Calculated properties

Within r2SCAN meta-GGA, orthorhombic GaGeO(BO₃) [Pnma, orthorhombic] is found to have a magnetic moment of 0.00 μB/formula unit.
Within r2SCAN+rVV10, trigonal SrMg₂P₂ [P-3m1, trigonal] is found to have a net moment per formula unit of 0.00 μB.